Task: estimate the r2SCAN result for BaPtBiO6 [P312].
Answer: unit cell volume 148.4 Å³ and number of formula units Z 1

Q: What does PBE give for LiInSnSb2 [P-4m2]?
A: The unit cell volume is 172.2 Å³ and the number of formula units Z is 1.

Task: estimate the r2SCAN+rVV10 result for AuTaWTe5 [P2/m].
Answer: unit cell volume (Z = 2) 437.0 Å³

Q: What does r2SCAN+rVV10 give for hexagonal GeSb4Te7?
A: The unit cell volume is 380.0 Å³ and the number of atoms in the cell is 12.